{"formula": "Li2Cu2In8As3PS8", "sg": "Pm", "xc": "PBEsol", "unit cell volume [Å³]": 561.7, "number of atoms in the cell": 24, "volume per atom [Å³]": 23.40}